Ge1 I2 La2 (R-3m), hydrogen interstitial (H_i) / HSE06 (remark: further charges may be stable) / transition level above valence band (+1/-1): 0.63 eV / transition level below conduction band (+1/-1): 0.07 eV